Computed values

According to HSE06 with spin–orbit coupling, hole carriers in triclinic InSe₃ (No. 1) has a maximum power factor per unit relaxation time (PF/τ) at 300 K of 11 ×10¹⁰ W/(m K² s), a maximum power factor per unit relaxation time (PF/τ) at 600 K of 19 ×10¹⁰ W/(m K² s) and a maximum power factor per unit relaxation time (PF/τ) at 900 K of 23 ×10¹⁰ W/(m K² s).
According to r²SCAN with spin–orbit coupling, conduction electrons in α-BaO₈P₂Zr has a maximum power factor per unit relaxation time (PF/τ) at 300 K of 16 ×10¹⁰ W/(m K² s), a maximum power factor per unit relaxation time (PF/τ) at 600 K of 23 ×10¹⁰ W/(m K² s) and a maximum power factor per unit relaxation time (PF/τ) at 900 K of 24 ×10¹⁰ W/(m K² s).
According to r²SCAN with spin–orbit coupling, hole carriers in tetragonal Ge₂MgY₂ (No. 127) (remark: The undoped crystal's own electrons and holes change the coefficient by 10 μV/K or more up to 10²¹ per cm³ at 300 K, up to 10²¹ at 600 K and up to 10²¹ at 900 K, and the second set's often at heavier doping and lower temperature too. Those values hang on the overlap, and on giving electrons and holes the same relaxation time. r2SCAN can close a real gap. HSE06 gives these bands no gap) has a maximum power factor per unit relaxation time (PF/τ) at 300 K of 0.070 ×10¹⁰ W/(m K² s), a maximum power factor per unit relaxation time (PF/τ) at 600 K of 0.28 ×10¹⁰ W/(m K² s) and a maximum power factor per unit relaxation time (PF/τ) at 900 K of 0.69 ×10¹⁰ W/(m K² s).
At the r²SCAN with spin–orbit coupling level, hole carriers in rhombohedral ordered MgTe₀.₅S₀.₅ (No. 160) shows a maximum power factor per unit relaxation time (PF/τ) at 300 K of 7.0 ×10¹⁰ W/(m K² s), a maximum power factor per unit relaxation time (PF/τ) at 600 K of 13 ×10¹⁰ W/(m K² s) and a maximum power factor per unit relaxation time (PF/τ) at 900 K of 18 ×10¹⁰ W/(m K² s).
At the r²SCAN with spin–orbit coupling level, conduction electrons in tetragonal aluminum orthovanadate (No. 82) shows a maximum power factor per unit relaxation time (PF/τ) at 300 K of 20 ×10¹⁰ W/(m K² s), a maximum power factor per unit relaxation time (PF/τ) at 600 K of 23 ×10¹⁰ W/(m K² s) and a maximum power factor per unit relaxation time (PF/τ) at 900 K of 21 ×10¹⁰ W/(m K² s).
According to HSE06 with spin–orbit coupling, conduction electrons in triclinic ordered Ga₀.₅Al₁.₅O₃ (No. 2) has a maximum power factor per unit relaxation time (PF/τ) at 300 K of 2.5 ×10¹⁰ W/(m K² s), a maximum power factor per unit relaxation time (PF/τ) at 600 K of 7.0 ×10¹⁰ W/(m K² s) and a maximum power factor per unit relaxation time (PF/τ) at 900 K of 13 ×10¹⁰ W/(m K² s).
According to r²SCAN with spin–orbit coupling, hole carriers in cubic CDy₃In (No. 221) (remark: The undoped crystal's own electrons and holes change the coefficient by 10 μV/K or more up to 10²⁰ per cm³ at 300 K, up to 10²⁰ at 600 K and up to 10²¹ at 900 K, and the second set's often at heavier doping and lower temperature too. Those values, of which some even have their sign reversed, hang on the overlap, and on giving electrons and holes the same relaxation time. r2SCAN can close a real gap. In the DFT code and without spin-orbit coupling, HSE06 gives these bands no gap) has a maximum power factor per unit relaxation time (PF/τ) at 300 K of 7.7 ×10¹⁰ W/(m K² s), a maximum power factor per unit relaxation time (PF/τ) at 600 K of 25 ×10¹⁰ W/(m K² s) and a maximum power factor per unit relaxation time (PF/τ) at 900 K of 31 ×10¹⁰ W/(m K² s).
At the r²SCAN with spin–orbit coupling level, electrons in alpha-Mg3Bi2 (P-3m1) (remark: The undoped crystal's own electrons and holes change the coefficient by 10 μV/K or more up to 10²⁰ per cm³ at 300 K, up to 10²⁰ at 600 K and up to 10²⁰ at 900 K, and the second set's often at heavier doping and lower temperature too. Those values hang on the overlap, and on giving electrons and holes the same relaxation time. r2SCAN can close a real gap. HSE06 gives these bands no gap) shows a maximum power factor per unit relaxation time (PF/τ) at 300 K of 10 ×10¹⁰ W/(m K² s), a maximum power factor per unit relaxation time (PF/τ) at 600 K of 37 ×10¹⁰ W/(m K² s) and a maximum power factor per unit relaxation time (PF/τ) at 900 K of 68 ×10¹⁰ W/(m K² s).
According to HSE06 with spin–orbit coupling, conduction electrons in tetragonal CuLi₃O₃ (No. 136) has a maximum power factor per unit relaxation time (PF/τ) at 300 K of 12 ×10¹⁰ W/(m K² s), a maximum power factor per unit relaxation time (PF/τ) at 600 K of 21 ×10¹⁰ W/(m K² s) and a maximum power factor per unit relaxation time (PF/τ) at 900 K of 22 ×10¹⁰ W/(m K² s).
According to r²SCAN with spin–orbit coupling, conduction electrons in monoclinic ordered Sc₀.₂₅Ga₀.₇₅N (No. 8) has a maximum power factor per unit relaxation time (PF/τ) at 300 K of 1.9 ×10¹⁰ W/(m K² s), a maximum power factor per unit relaxation time (PF/τ) at 600 K of 5.3 ×10¹⁰ W/(m K² s) and a maximum power factor per unit relaxation time (PF/τ) at 900 K of 9.5 ×10¹⁰ W/(m K² s).
At the r²SCAN with spin–orbit coupling level, conduction electrons in trigonal Bi₂O₆Sr (No. 162) shows a maximum power factor per unit relaxation time (PF/τ) at 300 K of 2.6 ×10¹⁰ W/(m K² s), a maximum power factor per unit relaxation time (PF/τ) at 600 K of 7.2 ×10¹⁰ W/(m K² s) and a maximum power factor per unit relaxation time (PF/τ) at 900 K of 13 ×10¹⁰ W/(m K² s).
According to HSE06 with spin–orbit coupling, conduction electrons in orthorhombic Bi₂SSr₄ (No. 64) has a highest power factor normalised by the relaxation time at 300 K with a Seebeck coefficient of magnitude no less than 100 microvolts per K of 1.1 ×10¹⁰ W/(m K² s) and a highest power factor normalised by the relaxation time at 600 K with a Seebeck coefficient of magnitude no less than 100 microvolts per K of 3.1 ×10¹⁰ W/(m K² s).
At the HSE06 with spin–orbit coupling level, conduction electrons in monoclinic AsBiSe₃ (No. 11) shows a highest power factor normalised by the relaxation time at 300 K with a Seebeck coefficient of magnitude no less than 100 microvolts per K of 3.6 ×10¹⁰ W/(m K² s).
At the r²SCAN with spin–orbit coupling level, conduction electrons in tetragonal Co₂InNb₂Sb (No. 122) (remark: The undoped crystal's own electrons and holes change the coefficient by 10 μV/K or more up to 10¹⁸ per cm³ at 600 K and up to 10¹⁹ at 900 K, and the second set's often at heavier doping and lower temperature too. Those values hang on the gap, and on giving electrons and holes the same relaxation time. HSE06 gives these bands a gap of 0.89 eV) shows a maximum power factor per unit relaxation time (PF/τ) at 300 K of 15 ×10¹⁰ W/(m K² s), a maximum power factor per unit relaxation time (PF/τ) at 600 K of 44 ×10¹⁰ W/(m K² s) and a maximum power factor per unit relaxation time (PF/τ) at 900 K of 66 ×10¹⁰ W/(m K² s).
At the HSE06 with spin–orbit coupling level, hole carriers in monoclinic H₈K₂MgN₄ (No. 14) (remark: The holes are so heavy that they may hop rather than move in bands, which the calculation assumes) shows a maximum power factor per unit relaxation time (PF/τ) at 300 K of 8.9 ×10¹⁰ W/(m K² s), a maximum power factor per unit relaxation time (PF/τ) at 600 K of 7.9 ×10¹⁰ W/(m K² s) and a maximum power factor per unit relaxation time (PF/τ) at 900 K of 6.5 ×10¹⁰ W/(m K² s).
According to HSE06 with spin–orbit coupling, conduction electrons in double perovskite Ba₂O₆SbY (No. 225) has a maximum power factor per unit relaxation time (PF/τ) at 300 K of 6.9 ×10¹⁰ W/(m K² s), a maximum power factor per unit relaxation time (PF/τ) at 600 K of 25 ×10¹⁰ W/(m K² s) and a maximum power factor per unit relaxation time (PF/τ) at 900 K of 48 ×10¹⁰ W/(m K² s).